Calculated properties

Q: What does r²SCAN + spin-orbit coupling give for Rb3CaPb2F9 (space group P-3m1)?
A: The spin splitting ΔE_VB is 0.00 meV, the valence-band linear Rashba/Dresselhaus spin-splitting coefficient is 0.00 eV Å, the spin splitting Δ_CB is 0.00 meV and the conduction-band spin-splitting constant α is 0.00 eV Å.

Q: What does r²SCAN + spin-orbit coupling give for FrK2Cu3As2 (space group R-3m)?
A: The spin splitting ΔE_VB is 0.00 meV, the valence-band linear Rashba/Dresselhaus spin-splitting coefficient is 0.00 eV Å, the spin splitting Δ_CB is 0.00 meV and the conduction-band spin-splitting constant α is 0.00 eV Å.

Q: What does r²SCAN + spin-orbit coupling give for Sr4CrN4 (space group Pnma)?
A: The spin splitting ΔE_VB is 0.00 meV, the valence-band linear Rashba/Dresselhaus spin-splitting coefficient is 0.00 eV Å, the spin splitting Δ_CB is 0.00 meV and the conduction-band spin-splitting constant α is 0.00 eV Å.

Task: estimate the r²SCAN + spin-orbit coupling result for BiZnO2F (space group P21/m).
Answer: spin splitting ΔE_VB 0.00 meV, valence-band linear Rashba/Dresselhaus spin-splitting coefficient 0.00 eV Å, spin splitting Δ_CB 0.00 meV and conduction-band spin-splitting constant α 0.00 eV Å

Q: What does r²SCAN + spin-orbit coupling give for Li4PdSnO6 (space group C2)?
A: The spin splitting ΔE_VB is 18 meV and the spin splitting Δ_CB is 0.00 meV.

Q: What does r²SCAN + spin-orbit coupling give for C30H38S12 (space group P-1)?
A: The spin splitting ΔE_VB is 0.00 meV, the valence-band linear Rashba/Dresselhaus spin-splitting coefficient is 0.00 eV Å, the spin splitting Δ_CB is 0.00 meV and the conduction-band spin-splitting constant α is 0.00 eV Å.

Q: What does r²SCAN + spin-orbit coupling give for Cs6HCl3F2 (space group C2/m)?
A: The spin splitting ΔE_VB is 0.00 meV, the valence-band linear Rashba/Dresselhaus spin-splitting coefficient is 0.00 eV Å, the spin splitting Δ_CB is 0.00 meV and the conduction-band spin-splitting constant α is 0.00 eV Å.

Q: What does r²SCAN + spin-orbit coupling give for C12H10MgO5S (space group C2/c)?
A: The spin splitting ΔE_VB is 0.00 meV, the valence-band linear Rashba/Dresselhaus spin-splitting coefficient is 0.00 eV Å, the spin splitting Δ_CB is 0.00 meV and the conduction-band spin-splitting constant α is 0.00 eV Å.

Task: estimate the r²SCAN + spin-orbit coupling result for BaGa2Se2S2 (space group Cccm).
Answer: spin splitting ΔE_VB 0.00 meV, valence-band linear Rashba/Dresselhaus spin-splitting coefficient 0.00 eV Å, spin splitting Δ_CB 0.00 meV and conduction-band spin-splitting constant α 0.00 eV Å

Task: estimate the r²SCAN + spin-orbit coupling result for PdC4N2H6Br2 (space group P2_1/c).
Answer: spin splitting ΔE_VB 0.00 meV, valence-band linear Rashba/Dresselhaus spin-splitting coefficient 0.00 eV Å, spin splitting Δ_CB 0.00 meV and conduction-band spin-splitting constant α 0.00 eV Å

Task: estimate the r²SCAN + spin-orbit coupling result for C6H6CdN4 (space group P-1).
Answer: spin splitting ΔE_VB 0.00 meV, valence-band linear Rashba/Dresselhaus spin-splitting coefficient 0.00 eV Å, spin splitting Δ_CB 0.00 meV and conduction-band spin-splitting constant α 0.00 eV Å

Q: What does r²SCAN + spin-orbit coupling give for K2CdBe2S4 (space group C2/m)?
A: The spin splitting ΔE_VB is 0.00 meV, the valence-band linear Rashba/Dresselhaus spin-splitting coefficient is 0.00 eV Å, the spin splitting Δ_CB is 0.00 meV and the conduction-band spin-splitting constant α is 0.00 eV Å.